DFT results

DFT (r2SCAN) run on ZrPt2Cu (Pmmn) finished: shear modulus = 70.6 GPa, Young's modulus = 190 GPa, Poisson ratio = 0.34, density = 14.4 g/cm³, hydrostatic bulk modulus = 202 GPa, universal anisotropy index = 0.39
r2SCAN shifted to the HSE06 gap run on tetragonal BaCu2S2 finished: calculated onset above band gap = 0.00 eV, onset of direct absorption at 10 per μm = 2.66 eV, direct absorption at 589 nm = 4.0 per μm, efficiency of an ideal solar cell 0.5 μm thick by direct absorption = 32.1 %
DFT (r2SCAN) run on L21 MgNi2Sb, (331) face, nonmagnetic calculation (remark: perhaps lowered by a distortion) finished: surface energy = 0.87 J/m²
DFT (r2SCAN) run on Li2CuP4O12 (P-1) finished: energy above hull = 9 meV/atom, cohesive energy = 5.11 eV/atom, density = 2.90 g/cm³
DFT (r2SCAN) run on Ba4Ru2WO12 (R3m) finished: elastic constant (C11) = 228 GPa, elastic constant (C12) = 74.7 GPa, elastic constant (C13) = 65.6 GPa, elastic constant (C33) = 171 GPa, elastic constant (C44) = 49.0 GPa, elastic constant (C14) = 13.2 GPa
r2SCAN+U+rVV10 run on NiMn5O12 (C2/m) finished: electrons per atom (filled shells, Ni 3d) = 8.0, band centre from the valence band top (filled shells, Ni 3d) = -3.68 eV, electrons per atom (filled shells, Mn 3d) = 4.8, band centre from the valence band top (filled shells, Mn 3d) = -3.86 eV, electrons per atom (filled shells, O 2p) = 4.8, band centre from the valence band top (filled shells, O 2p) = -2.93 eV
PBEsol+DMFT run on La2NiGa3 (Pmm2) finished: largest lasting moment of a d shell in the paramagnet = 0.092 μB, largest instantaneous moment of a d shell = 1.026 μB, mass enhancement of the quasiparticles = 1.113
DFT (r2SCAN) run on ZnTiTeO6 (P-31c), 300 K finished: frequency below which heat is carried (50%) = 72 cm-1, frequency below which heat is carried (90%) = 325 cm-1
DFT (r2SCAN) run on K2TiH2F8 (P21/c) finished: energy of formation = -2.96 eV per atom
r2SCAN and PBEsol+U run on agmantinite (Ag2MnSnS4) finished: largest longitudinal e = 0.37 C/m², largest longitudinal d = 8.3 pC/N, largest shear d = 16.7 pC/N, size of hydrostatic d = 1.0 pC/N, largest longitudinal g = 86.0 mV m/N, largest thickness coupling k2 = 1.5 %
DFT (r2SCAN) run on Ta4Sn (C2/m) finished: unscreened plasma energy of free electrons = 2.90 eV, least unscreened plasma energy over polarisations = 2.60 eV, lowest plasmon = 19.66 eV, sunlight absorbed by an opaque piece = 42 %, daylight through a 10 nm film = 18 %, width of hyperbolic range = 0.00 eV
DFT (r2SCAN) run on LaPt4Sn2 (I4/mcm) finished: interband ε2 (3 eV) = 15, interband ε2 (5 eV) = 10
DFT (r2SCAN) run on La4Cu6MnS10 (P-1) finished: energy above hull = 6 meV/atom, cohesive energy = 4.85 eV/atom, density = 5.36 g/cm³
hybrid DFT (HSE06) run on Ga2S2Se (Cc), -3% biaxial strain in the (001) plane finished: lowest optical phonon at the zone centre (negative if imaginary) = 64.82 cm⁻¹
DFT (r2SCAN) run on ZrPd8 (I4/mmm) finished: plasma frequency = 4.87 eV, rms Fermi velocity = 4.18 ×10⁵ m/s, resistivity times mean free path = 10.7 ×10⁻¹⁶ Ω m², lowest plasma frequency = 4.66 eV, highest plasma frequency = 4.97 eV, resistivity times mean free path along best axis = 10.4 ×10⁻¹⁶ Ω m²
r2SCAN+rVV10 run on RbSnSb (R3m) finished: calculated least direct gap = 0.65 eV, calculated band gap with spin-orbit coupling = 0.53 eV